Computed values

Task: estimate the r2SCAN+rVV10 result for the Cs$_{3}$SbTe$_{4}$ (310) surface [I-43m] (remark: perhaps lowered by a distortion).
Answer: E$_{surf}$ 0.3 J m⁻²

Task: estimate the DFT (PBEsol) result for Ge$_{2}$Si [Fm-3m].
Answer: lowest ω$_{opt}$(Γ) (< 0 if imaginary) 138.3 cm-1

Task: estimate the HSE06 + spin-orbit coupling result for n-type carriers in Ag$_{2}$MgSiS$_{4}$ [I-4].
Answer: thermoelectric power at 900 K and a carrier density of 1e+18 cm⁻³ -462 μV/K, thermoelectric power at 900 K and a carrier density of 1e+19 cm⁻³ -268 μV/K and thermoelectric power at 900 K and a carrier density of 1e+20 cm⁻³ -105 μV/K

Q: What does DFT (r2SCAN) give for TiNb$_{4}$WSn$_{2}$ [P-4m2]?
A: The atomic volume is 18 A^3/atom.